At the r²SCAN+rVV10 level, cubic Fr<sub>2</sub>KInBr<sub>6</sub> [Fm-3m, #225] shows an average electron effective mass of 0.45 m₀.

At the r2SCAN meta-GGA level, hexagonal Pr<sub>5</sub>Zr<sub>3</sub>Ni<sub>16</sub>As<sub>12</sub> [P-62m, #189] shows an EFG tensor eigenvalue V<sub>zz</sub> for Zr of -4.40 ×10²¹ V/m², a zirconium electric field gradient (EFG) asymmetry parameter of 0.27, a magnitude of the Zr quadrupole coupling constant of 18.7 MHz and a highest nuclear quadrupole resonance frequency of zirconium of 5.54 MHz.